orthorhombic Cd4SeSPo2 (Aem2); LDA (remark: doubtful: it includes the strain energy of another functional's geometry); energy relative to the I-4 order: 1.154 meV/atom
orthorhombic Ag2InAsS4 (Ama2); HSE06 (remark: doubtful: it includes the strain energy of another functional's geometry); energy relative to the I-4 order: -51.73 meV/atom